Simulation summary

At the r2SCAN+rVV10 level, Cl$_5$Rb in Cm, No. 8 shows a principal component of the electric field gradient at the rubidium site of 1.37 ×10²¹ V/m², a η$_Q$(Rb) of 0.02, an absolute value of eQV_zz/h at the rubidium nucleus of 4.42 MHz and a highest ν$_{NQR}$(Rb) of 2.21 MHz.